## Tl(0001) on MoN(10−11) (δ-MoN structure)
r2SCAN+rVV10 results
ideal work of separation: 1.73 J/m^2
work of adhesion W_ad (at most 2γ_metal): 0.94 J/m^2
wetting angle θ: 0 degrees
vertical distance across the interface: 2.25 angstrom

## rhombohedral B6P(01-12) with an orthorhombic AlInN2(100) [wurtzite (11-20)] overlayer
r2SCAN+rVV10 results
ideal work of separation: 3.59 J/m^2
shortest distance across the interface: 1.52 angstrom
interfacial dipole energy: -0.66 eV

## monoclinic SrSiO3(100) with a cubic Ar(100) overlayer, coincidence cell 2
r2SCAN+rVV10 results
ideal work of separation: 0.184 J/m^2
shortest distance across the interface: 3.24 angstrom
interfacial dipole energy: -0.0904 eV

## Pm-3m HfRu(110) on F-43m GaAs(110)
r2SCAN+rVV10 results
remark: this method failed a lab check: work of separation
ideal work of separation: 2.72 J/m^2

## tetragonal HfO2(001) with a rock-salt LiF(100) overlayer
r2SCAN+rVV10 results
ideal work of separation: 0.518 J/m^2
shortest distance across the interface: 1.93 angstrom
interfacial dipole energy: -1.84 eV

## C15 MgCu2(100) with a CsCl-type HoHg(100) overlayer
r2SCAN+rVV10 results
ideal work of separation: 2.65 J/m^2
shortest distance across the interface: 2.58 angstrom
contact potential difference V_CPD: -0.889 eV

## Cmcm ZrGe2(010) on I-42m Ag2ZnSnS4(001)
r2SCAN+rVV10 results
remark: this method failed a lab check: work of separation
ideal work of separation: 1.50 J/m^2

## tetragonal HfSiS(001) with a hexagonal Ti5Si3(10-10) overlayer
r2SCAN+rVV10 results
ideal work of separation: 2.69 J/m^2
shortest distance across the interface: 2.46 angstrom
contact potential difference V_CPD: -0.93 eV

## Ag(111)/RuO2(101) stack
r2SCAN+rVV10 results
ideal work of separation: 1.31 J/m^2
work of adhesion W_ad (at most 2γ_metal): 1.31 J/m^2
wetting angle θ: 87 degrees
vertical distance across the interface: 1.94 angstrom

## sillenite Bi12SiO20(110) with a monoclinic Nb2Se(001) overlayer
r2SCAN+rVV10 results
remark: this method failed a lab check: work of separation
ideal work of separation: 0.86 J/m^2

## hexagonal MoSe2(0001) with a hexagonal SrCuAs(0001) overlayer
r2SCAN+rVV10 results
ideal work of separation: 0.662 J/m^2
shortest distance across the interface: 3.08 angstrom
interfacial dipole energy: -2.57 eV

## cubic LaSb(100) with a hexagonal Hf(10-10) overlayer
r2SCAN+rVV10 results
ideal work of separation: 2.07 J/m^2
shortest distance across the interface: 3.00 angstrom
contact potential difference V_CPD: 0.0883 eV